First-principles data

Compound & Symmetry & Case & Functional & Remark & m$_e$* [m_e] \\
\hline
MoZr$_2$O$_6$ & P-1 & - & r2SCAN+U & - & 2.50 \\
NaHF$_2$ & I4/mcm & - & r2SCAN & - & 0.57 \\
MgIn2SiO6 & R-3 & - & MGGAC & - & 0.32 \\
AsPO$_5$ & C2/c & - & r2SCAN & - & 0.82 \\
BaMnSe$_2$O$_8$ & R-3 & - & r2SCAN+U & - & 0.53 \\
Nb$_4$AgCu$_3$O$_{12}$ & P1 & - & rMS-RPBEl & - & 0.95 \\
LiYO$_2$ & R-3m & - & EV93 & - & 0.56 \\
YBa$_3$B$_9$O$_{18}$ & P6$_3$/m & - & r2SCAN & - & 0.56 \\
ScTaP$_2$O$_{12}$S & Cc & - & r2SCAN & - & 4.70 \\
C3H10CdCl2O2S & Pna21 & - & r2SCAN+rVV10 & - & 1.10 \\
NbLaS$_4$ & I4$_1$/a & - & PBEsol & doubtful & 1.43 \\
Ga$_2$AlLi$_3$O$_6$ & C2/m & - & PBEsol & - & 0.45 \\
Ag$_2$SrTeO$_6$ & P2$_1$/c & - & r2SCAN & - & 2.10 \\
ScY$_2$SbO$_7$ & Imma & - & r2SCAN & - & 0.59 \\
C$_{13}$H$_9$BrF$_3$N & P2$_1$/m & - & r2SCAN+rVV10 & - & 3.10 \\
Ni$_2$SrTeO$_6$ & R3 & - & r2SCAN+U & - & 0.40 \\
C$_5$H$_4$O$_4$ & Cmcm & - & r2SCAN+rVV10 & - & 4.90 \\
AgCa$_2$LiCl$_6$ & R3 & - & r2SCAN & - & 0.53 \\
BiGaIr₂Nb₂ & I4̄2d, #122 & - & r2SCAN & doubtful & 0.28 \\
NaRbGe$_2$H$_6$ & Pm & - & r2SCAN & - & 0.44 \\
Sr2ScAlO5 & Cmc21 & - & r2SCAN & - & 0.88 \\
CuSrAtO$_6$ & P312 & - & r2SCAN & - & 8.50 \\
Al$_2$InAs$_2$Sb & P3m1 & - & mTASK & - & 0.11 \\
MoWS$_3$Se & P2/m & free-standing 2D crystal, number of layers: 2 & LDA & doubtful & 0.58 \\
HgBaNaSb & F-43m & - & r2SCAN+rVV10 & - & 0.20 \\
Nb$_2$PmCs$_3$O$_8$ & P-3m1 & - & r2SCAN & - & 0.95 \\
RbAs4F13 & I-4 & - & r2SCAN & - & 2.70 \\
C$_{14}$H$_{20}$MnN$_2$S$_{10}$ & P-1 & - & HSE06+D3(BJ) & doubtful & 3.34 \\
Na2BaPa2O7 & I4/mmm & - & r2SCAN & - & 13.00 \\
CaTiSi2O7 & C2 & - & r2SCAN & - & 19.00 \\
VMn$_2$O$_5$ & C2/c & - & r2SCAN+U & - & 1.10 \\
zircon-type TiSiO$_4$ & - & - & r2SCAN & - & 5.45 \\